{"formula": "triclinic NiMo6Te8", "sg": "P-1", "xc": "r2SCAN", "cell volume V [Å³]": 362.9, "number of atoms in the cell": 15}
{"formula": "orthorhombic ordered InAs0.6Sb0.4", "sg": "Imm2", "xc": "MACE-MPA-0 (machine-learned potential)", "cell volume V [Å³]": 643.9, "number of atoms in the cell": 20}
{"formula": "rhombohedral ordered Sc0.25Al0.75N", "sg": "R3m", "xc": "PET-OMat-S (machine-learned potential)", "cell volume V (hexagonal axes, 24 atoms) [Å³]": 278.9, "volume per atom [Å³]": 11.62}
{"formula": "rhombohedral ordered AlP0.5As0.5", "sg": "R3m", "xc": "PBEsol", "cell volume V (hexagonal axes, 12 atoms) [Å³]": 260.5, "volume per atom [Å³]": 21.71}
{"formula": "Rb2NaInI4", "sg": "P2/m", "xc": "PET-MAD-S 1.6 (machine-learned potential)", "cell volume V [Å³]": 347.5, "number of atoms in the cell": 8, "volume per atom [Å³]": 43.43}
{"formula": "rhombohedral PtNi2Si4", "sg": "R-3m", "xc": "PET-OMat-S (machine-learned potential)", "cell volume V (hexagonal axes, Z = 3) [Å³]": 291.7, "volume per atom [Å³]": 13.89}
{"formula": "triclinic Cd2Cr2O7", "sg": "P-1", "xc": "r2SCAN+U", "cell volume V [Å³]": 282.3, "number of atoms in the cell": 22, "volume per atom [Å³]": 12.83}
{"formula": "orthorhombic Cd2MgO3", "sg": "Cmc2_1", "xc": "r2SCAN", "cell volume V (Z = 4) [Å³]": 352.2, "volume per atom [Å³]": 14.68}
{"formula": "orthorhombic CaAu2Cd5", "sg": "Immm", "xc": "r2SCAN", "cell volume V (Z = 2) [Å³]": 357.8}
{"formula": "monoclinic Na2MgZrTe4", "sg": "P2/m", "xc": "PET-OMAD-S (machine-learned potential)", "cell volume V [Å³]": 225.4, "number of formula units Z": 1}
{"formula": "cubic Be27TeS26", "sg": "F-43m", "xc": "r2SCAN", "cell volume V (Z = 4) [Å³]": 3188}
{"formula": "monoclinic Ba6NiZn3", "sg": "C2/m", "xc": "r2SCAN", "cell volume V [Å³]": 1640, "number of formula units Z": 4}
{"formula": "rock-salt LuBi", "sg": "Fm-3m", "xc": "PET-OMAD-S (machine-learned potential)", "cell volume V [Å³]": 238.6, "number of formula units Z": 4}
{"formula": "HgGa2PbBr4", "sg": "C2/m", "xc": "PET-OMat-S (machine-learned potential)", "cell volume V (Z = 2) [Å³]": 546.1, "volume per atom [Å³]": 34.13}
{"formula": "SrCa2O3", "sg": "I4/mmm", "xc": "HSEsol", "cell volume V [Å³]": 174.8, "number of atoms in the cell": 12}
{"formula": "hexagonal BaMgCu", "sg": "P-6m2", "xc": "r2SCAN", "cell volume V [Å³]": 93.09, "number of formula units Z": 1}
{"formula": "tetragonal La4Sb3Bi", "sg": "I4/mmm", "xc": "MACE-MPA-0 (machine-learned potential)", "cell volume V [Å³]": 572.4, "number of formula units Z": 2}
{"formula": "tetragonal La2Rh2Au", "sg": "P4/mbm", "xc": "SevenNet-l3i5 (machine-learned potential)", "cell volume V (10 atoms) [Å³]": 228.0}
{"formula": "La8O4SeS7", "sg": "P1", "xc": "PBEsol", "cell volume V (20 atoms) [Å³]": 443.1, "volume per atom [Å³]": 22.15}
{"formula": "monoclinic Ag3ScZrTe5", "sg": "P2_1/m", "xc": "r2SCAN", "cell volume V [Å³]": 538.2, "number of formula units Z": 2}
{"formula": "monoclinic Fe3Co2Ni", "sg": "P2/m", "xc": "HSE06", "remark": "doubtful: the cell isn't fully relaxed", "cell volume V (6 atoms) [Å³]": 71.73}
{"formula": "orthorhombic BeSiN2", "xc": "PET-OMAD-S (machine-learned potential)", "cell volume V (16 atoms) [Å³]": 133.6}
{"formula": "trigonal Fr2KI3", "sg": "P-3m1", "xc": "r2SCAN", "cell volume V [Å³]": 336.2, "number of formula units Z": 1, "volume per atom [Å³]": 56.04}
{"formula": "orthorhombic PdGe2", "sg": "Pnnm", "xc": "HISS", "cell volume V [Å³]": 103.7, "number of atoms in the cell": 6}
{"formula": "LiNbO3-type ZnTiO3", "sg": "R3c", "xc": "r2SCAN+rVV10", "cell volume V (hexagonal axes, Z = 6) [Å³]": 305.1, "volume per atom [Å³]": 10.17}
{"formula": "orthorhombic perovskite TbScO3", "xc": "PBEsol", "cell volume V (20 atoms) [Å³]": 242.4}
{"formula": "GaSb", "sg": "R-3m", "xc": "vdW-DF-C09", "cell volume V (hexagonal axes) [Å³]": 355.0, "number of formula units Z": 6, "volume per atom [Å³]": 29.58}
{"formula": "monoclinic RbCrCl3", "sg": "C2/c", "xc": "r2SCAN+rVV10", "cell volume V [Å³]": 1028, "number of atoms in the cell": 40}
{"formula": "V2FeIr3", "sg": "Cmmm", "xc": "PBEsol", "cell volume V [Å³]": 156.2, "number of formula units Z": 2, "volume per atom [Å³]": 13.01}
{"formula": "cubic Zr6MoSn", "sg": "Pm-3", "xc": "HSE06", "cell volume V (8 atoms) [Å³]": 172.4}
{"formula": "Cd6SeSTe4", "sg": "P3", "xc": "LDA", "cell volume V (12 atoms) [Å³]": 365.5}
{"formula": "InSnSb", "sg": "Cm", "xc": "PET-MAD-S 1.6 (machine-learned potential)", "cell volume V [Å³]": 336.9, "number of atoms in the cell": 12}